Simulation summary

Li2HfO3 in Cmmm / r²SCAN, harmonic, at constant volume / harmonic heat capacity at 298 K by r2SCAN 113.4 J/(mol K)
Pt2Ni in I41/amd / PBEsol+DMFT / electronic heat capacity coefficient γ 25.431 mJ/(mol K²)
Y2Pt3Al4Ge in P-4m2 / r²SCAN / energy above hull 85 meV/atom / cohesive energy 5.39 eV/atom / states at Fermi level 0.50 per eV per atom / unenhanced Sommerfeld coefficient 11.7 mJ/(mol K²) / density 8.48 g/cm³ / formation energy with spin-orbit coupling -1.029 eV/atom
Mg15In in P-6m2 / r²SCAN / energy above hull 3 meV/atom / cohesive energy 1.78 eV/atom / states at Fermi level 0.36 per eV per atom / unenhanced Sommerfeld coefficient 13.6 mJ/(mol K²) / density 2.21 g/cm³
CaRuN3 in Cmcm / PBEsol+DMFT / electronic heat capacity coefficient γ 5.855 mJ/(mol K²)
RuCoAl in Cmcm, (001) biaxial strain, ε = -1.6% / PBEsol+DMFT / electronic heat capacity coefficient γ 37.14 mJ/(mol K²)
CrV3S6 in P-1 / r²SCAN / energy above hull 39 meV/atom / cohesive energy 4.67 eV/atom / states at Fermi level 0.27 per eV per atom / unenhanced Sommerfeld coefficient 6.3 mJ/(mol K²) / density 3.88 g/cm³
Zr2TiZn in P42/mmc / PBEsol+DMFT / electronic heat capacity coefficient γ 12.688 mJ/(mol K²)